* C4H7I2NS2 (space group Cc), at 10 GPa: r2SCAN+D3(BJ) hole mass (harmonic mean over directions) 1.524 m_e
* CaPS3 (space group R-3, No. 148): rVV10 hole mass (harmonic mean over directions) 1.480 m_e, shear modulus (Hill average) 14.94 GPa, Young's modulus (Hill average) 37.75 GPa, elastic constant C11 73.99 GPa, elastic constant C12 25.08 GPa, elastic constant C13 10.12 GPa
* Rb2GeH5F (space group I4mm, No. 107): DFT (r2SCAN) hole mass (harmonic mean over directions) 1.278 m_e, shear modulus (Hill average) 9.31 GPa, Young's modulus (Hill average) 23.95 GPa, elastic constant C11 36.23 GPa, elastic constant C12 12.61 GPa
* BaSe (space group Pm-3m): DFT-PBEsol hole mass (harmonic mean over directions) 0.340 m_e
* GeH3Cl (space group Cmc2_1, No. 36), at p = 1 GPa: DFT (LDA) (remark: doubtful) hole mass (harmonic mean over directions) 1.248 m_e
* Au3NbSeS2Te (space group Cm, No. 8): HISS hole mass (harmonic mean over directions) 0.419 m_e, shear modulus (Hill average) 19.23 GPa, Young's modulus (Hill average) 48.44 GPa, highest zone-centre vibration of the computed cell 404.9 cm⁻¹, energy of mixing from Au3NbSe3Te and Au3NbS3Te in the R3m structure -1.419 meV/atom, Poisson's ratio (Hill average) 0.260
* Cd2Mg4S2Te3Se (space group Cm, No. 8): optB88-vdW hole mass (harmonic mean over directions) 0.348 m_e
* TlSrSCl (space group R3m, No. 160): TASK hole mass (harmonic mean over directions) 1.078 m_e
* Li2Si3O7 (space group Pbcm, No. 57): DFT (r2SCAN) (remark: doubtful) hole mass (harmonic mean over directions) 4.692 m_e
* SiGeO4 (space group P222_1, No. 17), (4,4) superlattice: hybrid DFT (HSE06) hole mass (harmonic mean over directions) 4.223 m_e
* CaGe4O9 (space group C2, No. 5): r2SCAN+D3(BJ)-ATM (remark: doubtful) hole mass (harmonic mean over directions) 4.696 m_e
* MgZn2HgSe2Te2 (space group Pm): DFT-PBEsol hole mass (harmonic mean over directions) 0.160 m_e, shear modulus (Hill average) 18.25 GPa, Young's modulus (Hill average) 48.64 GPa, highest zone-centre vibration of the computed cell 283.3 cm⁻¹, energy of mixing from Zn3HgSe2Te2 and Mg3HgSe2Te2 in the Amm2 structure 9.257 meV/atom, Poisson's ratio (Hill average) 0.333
* Na3In2GaO6 (space group C2/m): DFT-PBEsol (remark: doubtful) hole mass (harmonic mean over directions) 1.625 m_e
* Sb2OSeS (space group P1, No. 1): MS1 hole mass (harmonic mean over directions) 0.654 m_e
* CsPbCl2Br (space group P4/mbm, No. 127): DFT-PBEsol hole mass (harmonic mean over directions) 0.235 m_e, shear modulus (Hill average) 9.17 GPa, Young's modulus (Hill average) 24.16 GPa, elastic constant C11 29.82 GPa, elastic constant C12 17.87 GPa
* In2AlGaS2Se2 (space group Pm, No. 6): SCAN+rVV10 hole mass (harmonic mean over directions) 0.380 m_e
* cadmium mercury zinc sulfide (CdHg2ZnS4) (space group Cm, No. 8): DFT (r2SCAN) hole mass (harmonic mean over directions) 0.243 m_e, highest zone-centre vibration of the computed cell 312.2 cm⁻¹
* C8H12S4 (space group P-1, No. 2), at p = 3 GPa: r2SCAN+D4 (remark: doubtful) hole mass (harmonic mean over directions) 2.253 m_e
* HfS2Br2 (space group C2/m): rev-vdW-DF2 hole mass (harmonic mean over directions) 2.257 m_e
* yttrium scandium nitride (YSc2N3) (space group Cmcm, No. 63): DFT-PBEsol hole mass (harmonic mean over directions) 0.343 m_e, shear modulus (Hill average) 61.51 GPa, Young's modulus (Hill average) 163.3 GPa, Poisson's ratio (Hill average) 0.327, longitudinal speed of sound in a polycrystal 7.497 km/s
* Ge2Bi2Se5, sheet, -0.5% biaxial strain in its plane: DFT-PBEsol (remark: doubtful) hole mass (harmonic mean over directions) 0.726 m_e
* Al5Ga2P6As (space group R3m), at 2 GPa: DFT (r2SCAN) hole mass (harmonic mean over directions) 0.403 m_e
* Al3PAs2 (space group Pmm2): DFT (LDA) hole mass (harmonic mean over directions) 0.397 m_e
* beryllium palladium oxide (Be2PdO4) (space group Cmmm, No. 65): DFT-PBEsol hole mass (harmonic mean over directions) 1.968 m_e
* magnesium phosphide (MgP2) (space group I4_122, No. 98): HSEsol hole mass (harmonic mean over directions) 0.344 m_e
* strontium hafnium titanium oxide (Sr3HfTiO7) (space group I4mm, No. 107): DFT (r2SCAN) hole mass (harmonic mean over directions) 1.430 m_e
* strontium yttrium copper sulfide (SrYCuS3) (space group Cmcm, No. 63): DFT (r2SCAN) hole mass (harmonic mean over directions) 0.704 m_e
* NaMg4PAs2 (space group P4/mmm, No. 123): DFT-PBEsol (remark: doubtful) hole mass (harmonic mean over directions) 0.449 m_e
* Sr4CaTe5 (space group I4/mmm): DFT-PBEsol hole mass (harmonic mean over directions) 0.325 m_e, shear modulus (Hill average) 22.35 GPa, Young's modulus (Hill average) 55.69 GPa, elastic constant C11 64.54 GPa, elastic constant C12 33.80 GPa
* Sr2TaNbN2O4 (space group P4cc), at 2.5 GPa: mTASK hole mass (harmonic mean over directions) 0.483 m_e
* Sr5Se3STe (space group Cm, No. 8): BEEF-vdW hole mass (harmonic mean over directions) 0.481 m_e, energy of mixing from Sr5Se4Te and Sr5S4Te in the I4/m structure 3.290 meV/atom
* rubidium yttrium bismuth hydride (RbYBiH) (space group R3m, No. 160), constrained to the RbInBiH lattice: MS2 (remark: doubtful) hole mass (harmonic mean over directions) 1.566 m_e